First-principles data

Calculations on substitutional Ni on the Zn site in Zn$_4$SeS$_3$ (R3m) (Wyckoff site 3a, (x, y, z) = (0, 0, 0), atomic chemical potentials minimizing the defect formation energy) with r²SCAN with HSE06 band edges yield a defect formation enthalpy with the Fermi energy at midgap of 0.28 eV.
Calculations on InPt$_2$Ge$_2$ (C2/m) with DFT-r2SCAN yield a shear modulus of 42.7 GPa, an E of 115 GPa, a Poisson's ratio ν of 0.34, a ρ of 11.6 g/cm3, an inverse volume compressibility of 118 GPa and an A^U of 0.93.
With r²SCAN+U, we obtain for V$_3$K$_3$O$_8$ (P-3m1) a bulk modulus K of 60 GPa.
With DFT-HSE06, we obtain for Na$_3$AsS$_4$ (I-43m) a calculated smallest direct gap of 2.69 eV.
With N12, we obtain for TlGeSbBr$_6$(11-20) (P312) (t$_{film}$ = 14.3 Å) (remark: doubtful: it includes the strain energy of another functional's geometry) a γ$_{surf}$ of 0.02 J m-2.
With r²SCAN+rVV10, we obtain for Sr4ZnGa (P4/mmm) (remark: metallic, and in good metals electrons carry most of the heat) a K/μ of 1.48, a longitudinal speed of sound of 3.31 km s⁻¹, a S-wave velocity V$_S$ of 1.97 km s⁻¹, an average sound speed v$_{avg}$ of 2.19 km s⁻¹, a Debye temperature θ$_D$ of 196 K and a glass limit of κ$_{lat}$ of 0.37 W/m-K.
With DFT-r2SCAN, we obtain for Ag$_3$PtY$_2$ (Pmm2) a ⟨V$_{Bader}$⟩(Y) of 16.1 Å³, a ⟨V$_{Bader}$⟩(Pt) of 26.4 Å³ and a ⟨V$_{Bader}$⟩(Ag) of 23.8 Å³.
With DFT-r2SCAN, we obtain for GaIn$_3$P$_2$Sb$_2$ (P3m1) a unit-cell edge length a of 4.317 Å and a c lattice constant of 14.26 Å.
With DFT-PBEsol, we obtain for CdZn4Se4Te (R3m) (-1% biaxial strain in the (0001) plane) a calculated E$_{gap}$ of 0.00 eV.
Calculations on substitutional Si on the B site in β-B$_2$O$_3$ (Cmc2$_1$) with DFT-HSE06 yield an ε(+/-) − E$_v$ of 6.26 eV and an E$_c$ − ε(+/-) of 4.38 eV.
Calculations on TiO2-terminated SrTiO$_3$(001) covered by Ni(001) with r²SCAN+rVV10 yield an interlayer distance at the interface of 1.87 Å.
With r²SCAN+rVV10, we obtain for Bi$_2$AuSr$_2$ (C2/m) an occupation n_5d per Au atom of 9.8, a centroid of the occupied Au 5d PDOS (E$_F$ = 0) of -4.81 eV, an occupation n_6s per Bi atom of 1.9, a centroid of the occupied Bi 6s PDOS (E$_F$ = 0) of -10.94 eV, an occupation n_6p per Bi atom of 4.3 and a centroid of the occupied Bi 6p PDOS (E$_F$ = 0) of -2.27 eV.
Calculations on mobile holes (h⁺) in Sr$_2$Ge$_3$O$_8$ (C2/m) with HSE06 + spin-orbit coupling yield a Seebeck coefficient α for a doping density of 1e+18/cm³ at 300 K of 762 μV K⁻¹, a Seebeck coefficient α for a doping density of 1e+19/cm³ at 300 K of 564 μV K⁻¹, a Seebeck coefficient α for a doping density of 1e+20/cm³ at 300 K of 365 μV K⁻¹ and a Seebeck coefficient α for a doping density of 1e+21/cm³ at 300 K of 166 μV K⁻¹.
With DFT-r2SCAN, we obtain for AlSc$_2$Si$_2$ (P4/mbm) a plasma energy ħω_p along a of 3.3 eV and a ħω_p,c of 3.4 eV.
Calculations on GaZn$_3$Pd$_4$Sr$_2$ (P-4m2) with DFT-r2SCAN yield a spectral width of the hyperbolic regime of 0.00 eV and a mean imaginary dielectric constant ε₂ due to interband transitions at wavelengths of 800 to 2500 nm of 43.
Calculations on Cs2SnCl3Br (I4mm) with DFT (LDA) (remark: doubtful) yield a lowest q = 0 optical phonon frequency ν$_{opt}$ (minus sign if imaginary) of -36.24 1/cm.
Calculations on PuBiO$_4$ (I4$_1$/amd) with DFT-HSE06 yield a calculated E$_{gap}$ of 0.00 eV.
Calculations on a B-on-N antisite defect adjacent to substitutional C on the N site in hexagonal BN with DFT-r2SCAN (remark: B_N–C_N(-3) may not be converged) yield a pairing energy for B$_{\mathrm{N}}$′′ + C$_{\mathrm{N}}$′ ⇌ (B$_{\mathrm{N}}$-C$_{\mathrm{N}}$)′′′ (> 0 is attractive) of -1.79 eV.
With B3LYP, we obtain for perovskite ScPrO$_3$ a ΔE$_f$ of -3.79 eV/atom.
With WC, we obtain for Pt$_5$Lu$_2$Si$_2$ (P4/mmm) a calculated E$_{gap}$ of 0.00 eV.
Calculations on CaAg3Ga2 (Cmmm) with DFT-r2SCAN yield an ε″ (interband, 0.5 eV) of 57, an ε″ (interband, 0.75 eV) of 41, an ε″ (interband, 1 eV) of 32, an ε″ (interband, 1.25 eV) of 21, an ε″ (interband, 1.5 eV) of 15 and an ε″ (interband, 2 eV) of 13.
Calculations on Be$_3$Fe (Pm-3m) with G₀W₀@PBEsol yield a G0W0/PBEsol hot-electron lifetime at 2 eV of 3.7 fs, an electron IMFP at 2 eV from PBEsol-based G0W0 of 3.1 nm, an electron IMFP at 5 eV from PBEsol-based G0W0 of 1.3 nm, a hole lifetime at 2 eV (G0W0 on PBEsol) of 5.9 fs, a hole IMFP at 2 eV from PBEsol-based G0W0 of 1.5 nm and a PBEsol-based G₀W₀ electron inelastic mean free path ratio (majority over minority spin) at 2 eV of 2.4.
Calculations on C$_7$H$_5$Br$_2$O$_2$Re (P2$_1$/m) with r²SCAN+rVV10 yield a conduction-band effective mass along b of 1.2 mₑ, an electron effective mass in a direction tilted 5 degrees from the a axis of 1.9 mₑ and an electron effective mass at 5° from the normal to the ab plane of 2.5 mₑ.
With DFT-r2SCAN, we obtain for O 1s in cubic SnBaO$_3$ (Pm-3m) (reference: IrO2, in space group 136) an electron binding energy with the valence band edge E$_v$ taken as zero of 527.91 eV, a core-electron binding energy shift (ΔCEBE) of -2.09 eV, a core-level shift excluding final-state screening of -3.63 eV and a core-level shift due to final-state effects of 1.54 eV.
With r²SCAN+rVV10, we obtain for P-6m2 WC(10-10) deposited on P4$_2$/mnm SnO$_2$(110) (remark: this method failed a lab check: work of separation) an ideal work of separation (W$_{sep}$) of 1.49 J m-2.
Calculations on InY$_3$O (P-1) with r²SCAN+rVV10 yield a cell volume per atom of 25.6 A^3/atom.
With r²SCAN with HSE06 band edges, we obtain for substitutional Ag on the Sn site in rutile SnO$_2$ (in the growth limit that most favours this defect) a charge-state -1 formation energy (E$_F$ at the VB maximum) of 5.53 eV and a charge-state -2 formation energy (E$_F$ at the VB maximum) of 8.72 eV.
Calculations on NaSi$_3$BO$_8$ (P-1) with DFT-r2SCAN yield a second-order elastic constant C$_{44}$ of 60.1 GPa, a second-order elastic constant C$_{55}$ of 40.4 GPa, a second-order elastic constant C$_{66}$ of 39.5 GPa, a second-order elastic constant C$_{14}$ of 0.5 GPa, a second-order elastic constant C$_{15}$ of 14.8 GPa and a second-order elastic constant C$_{16}$ of 8.0 GPa.
With DFT-r2SCAN, we obtain for Zr3In (I4/mmm) a mean imaginary dielectric constant ε₂ due to interband transitions at wavelengths of 800 to 2500 nm of 41.
Calculations on La2GdMg3Pt2Au (Amm2) with DFT-r2SCAN yield an orbital-resolved DOS at E$_F$ for La 5d (eV⁻¹ per La atom) of 1.13, an orbital-resolved DOS at E$_F$ for La 4f (eV⁻¹ per La atom) of 0.13, an orbital-resolved DOS at E$_F$ for Gd 5d (eV⁻¹ per Gd atom) of 1.07, an orbital-resolved DOS at E$_F$ for Gd 4f (eV⁻¹ per Gd atom) of 0.061, an orbital-resolved DOS at E$_F$ for Pt 5d (eV⁻¹ per Pt atom) of 0.15 and an orbital-resolved DOS at E$_F$ for Au 5d (eV⁻¹ per Au atom) of 0.056.
With DFT-HSE06, we obtain for substitutional Cd on the Ta site in glassy tantalum-oxygen (28.6 at.% Ta and 71.4 at.% O) (average over sites) (remark: this method missed its lab check; a learned potential made the glass; only 1 of 6 sites gave a value) an E$_t$ − E$_V$, vertical transition -2 → -1 of 0.26 eV and a -2 → -1 charge transition level below the conduction band bottom, atoms fixed in the relaxed structure of charge state -2 of 4.63 eV.
With r²SCAN with HSE06 band edges, we obtain for an interstitial H atom in ZnMg$_5$O$_6$ (C2/m) an unpaired electron number in the q = +1 state of 0.00, an unpaired electron number in the q = 0 state of 1 and an unpaired electron number in the q = -1 state of 0.00.